[GGA-PBEsol] Gd2O3 (R-3c, no. 167): unit cell volume (hexagonal axes, Z = 6) = 449.3 Å³
[LDA] TaNSe (P21/c, no. 14): unit-cell volume = 169.3 Å³, number of formula units Z = 4, volume per atom = 14.11 Å³
[r²SCAN] SrPd2Bi (Pna21, no. 33): unit cell volume = 378.3 Å³, number of atoms in the cell = 16
[GGA-PBEsol] La6Pb3O2 (I4/mmm, no. 139): unit cell volume = 629.3 Å³, number of formula units Z = 2, volume per atom = 28.61 Å³
[r²SCAN] Eu2H2S (P-3m1, no. 164): unit cell volume (5 atoms) = 94.65 Å³
[GGA-PBEsol] Zn3Pb5O8 (Imm2, no. 44): volume of the conventional unit cell = 604.9 Å³, number of atoms in the cell = 32
[MACE-MPA-0 (machine-learned potential)] SnPbSSe (Cm, no. 8): cell volume V (16 atoms) = 445.9 Å³
[rVV10] CI4 (C2/c, no. 15): volume of the conventional unit cell (Z = 4) = 744.2 Å³, volume per atom = 37.21 Å³
[r²SCAN] CsLuMo2O8 (P-3m1, no. 164): volume of the conventional unit cell (12 atoms) = 250.2 Å³, volume per atom = 20.85 Å³
[r2SCAN+rVV10] Be2PI (Pmmn, no. 59): volume of the conventional unit cell = 163.4 Å³, number of formula units Z = 2
[r2SCAN+rVV10] Zr3Se3S (Cm): conventional cell volume = 304.8 Å³, number of atoms in the cell = 14, volume per atom = 21.77 Å³
[GGA-PBE] Nb6AlIn (Pm-3): cell volume = 145.3 Å³, number of formula units Z = 1
[vdW-DF-cx] IrAlO4 (I41md, no. 109): unit cell volume = 236.4 Å³, number of atoms in the cell = 24
[r²SCAN] Sm2Cu3Sn6 (I4mm, no. 107): cell volume (22 atoms) = 502.7 Å³
[LDA] In2AlAs3 (I-4m2, no. 119): volume of the unit cell (12 atoms) = 306.8 Å³
[r2SCAN+rVV10] Nb2AsSe (P-6m2): unit cell volume = 70.32 Å³, number of atoms in the cell = 4
[r2SCAN+rVV10] CsAgBr2 (Cmcm, no. 63): unit cell volume = 528.6 Å³, number of atoms in the cell = 16
[rev-vdW-DF2] Ge3Sc2Se2Te4 (R3m): unit-cell volume (hexagonal axes, Z = 3) = 880.9 Å³
[HSE] Sn3WO6 (C2/c, no. 15): unit cell volume = 674.4 Å³, number of formula units Z = 4
[LDA] Pb2SnCl6 (R-3m, no. 166): cell volume (hexagonal axes, Z = 3) = 742.8 Å³, volume per atom = 27.51 Å³
[MACE-MPA-0 (machine-learned potential)] Ga2ScN3 (Cm, no. 8): unit-cell volume = 301.0 Å³, number of atoms in the cell = 24, volume per atom = 12.54 Å³
[r2SCAN+U] Li2NiSiO4 (Fmm2, no. 42): volume of the unit cell = 319.7 Å³, number of atoms in the cell = 32
[GGA-PBEsol] Ca4PdAu2Ag (R-3m, no. 166): unit cell volume (hexagonal axes) = 542.0 Å³, number of formula units Z = 3, volume per atom = 22.58 Å³
[r2SCAN+SOC] MgInAlTe4 (I-4, no. 82): unit cell volume (Z = 2) = 480.7 Å³